When KNaPrNbO5 (P4/nmm) is calculated with r²SCAN, the shortest Nb–O bond length is 1.84 Å, the shortest Na–O bond length is 2.26 Å, the shortest Pr–O bond length is 2.50 Å and the shortest K–O bond length is 2.90 Å. When AcCm3N4 (Amm2) is calculated with r²SCAN, the Cm–N nearest-neighbor distance is 2.32 Å and the shortest Ac–N bond length is 2.61 Å. We ran r²SCAN on Sc5Zr5Ge6 (Amm2) and found that its shortest Sc–Ge bond length is 2.71 Å, its shortest Zr–Ge bond length is 2.73 Å and its shortest Sc–Sc distance is 2.84 Å. We ran r²SCAN on potassium peroxide (Cmce) and found that its shortest O–O distance is 1.51 Å and its shortest K–O bond length is 2.67 Å.